Task: estimate the hybrid DFT (HSE06) result for p-type conduction in Sn2WO5 (P21/c, #14).
Answer: peak thermoelectric power factor per relaxation time at 300 K 11 ×10¹⁰ W/(m K² s), peak thermoelectric power factor per relaxation time at 600 K 15 ×10¹⁰ W/(m K² s) and peak thermoelectric power factor per relaxation time at 900 K 17 ×10¹⁰ W/(m K² s)

Task: estimate the r2SCAN+rVV10 result for monolayer CdPSe3 stacked on monolayer BiTeBr.
Answer: interface binding energy 10.61 meV Å⁻² and vdW gap width 3.482 Å

Task: estimate the r2SCAN+SOC result for Ta3VCo2 (Fmm2, #42) (+1.5% uniaxial strain along [001]).
Answer: theoretical bandgap energy 0.00 eV

Task: estimate the DFT-PBEsol result for RuGe (C2/m, #12).
Answer: mean bond length between the Ru site and its 10 nearest neighbours 2.643 Å

Task: estimate the DFT (r2SCAN) result for Ti2WPd (P4/mmm, #123).
Answer: interband ε2 at 0.5 eV 58, interband ε2 at 0.75 eV 48, interband ε2 at 1 eV 39, interband ε2 at 1.25 eV 37, interband ε2 at 1.5 eV 35 and interband ε2 at 2 eV 41

Task: estimate the HSE06 + spin-orbit coupling result for K2AuP (Cmcm, #63).
Answer: intrinsic Saa(900 K) -757 μV K⁻¹, Seebeck tensor component Sbb at 900 K without doping -393 μV K⁻¹ and Seebeck coefficient along c at zero doping and T = 900 K -721 μV K⁻¹

Task: estimate the DFT (r2SCAN) result for the (001) surface of Ni21B20 (C2/m) (no spin).
Answer: surface energy 1.37 J/m2

Q: What does DFT (r2SCAN) give for ThN (P63/mmc)?
A: The D_calc is 11.70 g cm⁻³, the energy above the convex hull of competing phases is 432 meV per atom, the energy of cohesion is 6.66 eV/atom and the density of states at the Fermi level is 0.67 per eV per atom.
In experiments on ThN (Fm-3m), the density is 11.9 g/cm³ and the cohesive energy is 1426 kJ/mol (heats of formation).

Q: What does DFT (r2SCAN) give for La2YAu (P4mm, #99)?
A: The ΔEf is -0.45 eV/atom.

Task: estimate the DFT (r2SCAN) result for LiH2PO4 (Pna21, #33).
Answer: minimum H–O interatomic distance 0.99 Å, minimum P–O interatomic distance 1.50 Å and minimum Li–O interatomic distance 1.93 Å

Task: estimate the DFT (r2SCAN) result for Y2Ni3P4 (P-4m2, #115).
Answer: volume 15.1 Å³ per atom

Q: What does DFT (r2SCAN) give for HfMo2Mn (R-3m)?
A: The ΔEf is -0.05 eV/atom.

Q: What does r2SCAN shifted to the HSE06 gap give for Cs2CuF4 (Cmce)?
A: The absorption threshold for vertical transitions at α = 1 μm⁻¹ is 5.33 eV, the theoretical absorption edge offset above Eg is 0.21 eV, the absorption threshold for vertical transitions at α = 10 μm⁻¹ is 5.33 eV, the absorption coefficient at 589 nm from direct transitions is 0.00 per μm and the ideal solar cell efficiency η (thickness L = 0.5 μm, direct absorption) is 0.0 %.

Q: What does DFT (r2SCAN) give for La2Y2O4TeSe (Amm2, #38) (+1% biaxial strain in the (001) plane)?
A: The lowest Γ-point phonon frequency excluding acoustic modes (imaginary reported as negative) is 52.04 cm⁻¹, the one-third of the trace of the high-frequency dielectric tensor is 5.908 and the isotropically averaged refractive index n(λ → ∞) is 2.431.

Q: What does DFT (r2SCAN) give for Y2NiZnC (P4/mmm)?
A: The perceptual lightness L* is 77, the a* coordinate in CIELAB color space is -6, the CIE b* is 1 and the CIE 1976 a,b chroma is 6.

Task: estimate the r2SCAN+U result for CrSiO3 (C2/c, #15).
Answer: total magnetic moment per atom 0.00 μB per atom